SiSe2 (P21/c) by r²SCAN+D4 -> D_calc 3.75 g/cm3, ΔE vs. competing phases -508 meV/atom [experiment: SiSe2 (Ibam): density = 3.65 g/cm³]